Simulation summary

Calculations on TaNbSi (space group P3m1) with r2SCAN yield a unit cell volume of 52.88 Å³, a number of atoms in the cell of 3 and a volume per atom of 17.63 Å³.
Calculations on CoNi₂RhAl₄ (space group #47) with PBEsol yield a unit cell volume (Z = 1) of 96.72 Å³.
With PBE, we obtain for FeCoPtNi₉ (space group #156) a unit cell volume of 137.2 Å³ and a number of formula units Z of 1.
Calculations on Sc₃RuGa₂ (space group #123) with r2SCAN yield a unit cell volume of 107.2 Å³ and a number of atoms in the cell of 6.